Simulation summary

crystal, space group, functional, result
Zn6CuO7, "R3m, rhombohedral", DFT-PBEsol, "conventional cell volume (hexagonal axes, 42 atoms) 490.5 Å³"
C15 Rh2Sr, -, DFT-r2SCAN, conventional cell volume (Z = 8) 456.6 Å³
Cu3BiO6, "Cmmm, orthorhombic", DFT-r2SCAN, conventional cell volume (Z = 2) 223.8 Å³
Ca4H3F5, "Pm, monoclinic", DFT-PBEsol, conventional cell volume 142.2 Å³; number of atoms in the cell 12